Simulation summary

We ran DD-RSH-CAM on Mg on Y's site in monoclinic Y2O3 in C2/m (site 4i at 0.47 0 0.19) (remark: further charges may be stable) and found that its transition level above valence band (+1/-1) is 1.64 eV and its transition level below conduction band (+1/-1) is 5.28 eV. When valence-band holes in Zn5Al2S8 in I-4m2 is calculated with HSE06 with spin–orbit coupling, the Seebeck coefficient at 600 K (doping 1e+18 per cm³) is 752 μV/K, the Seebeck coefficient at 600 K (doping 1e+19 per cm³) is 553 μV/K, the Seebeck coefficient at 600 K (doping 1e+20 per cm³) is 357 μV/K and the Seebeck coefficient at 600 K (doping 1e+21 per cm³) is 171 μV/K. We ran r²SCAN+rVV10 on C44H24N4 in P-1 and found that its electrons per atom (filled shells, C 2p) is 2.7, its band centre from the valence band top (filled shells, C 2p) is -5.29 eV, its electrons per atom (filled shells, H 1s) is 0.7, its band centre from the valence band top (filled shells, H 1s) is -6.23 eV, its electrons per atom (filled shells, N 2p) is 3.5 and its band centre from the valence band top (filled shells, N 2p) is -4.14 eV. We ran r2SCAN on Ba2Mg16In in R3m and found that its nearest neighbours (Mg–In) is 2.99 Å, its nearest neighbours (Mg–Mg) is 3.04 Å, its nearest neighbours (Ba–In) is 3.65 Å and its nearest neighbours (Ba–Mg) is 3.76 Å.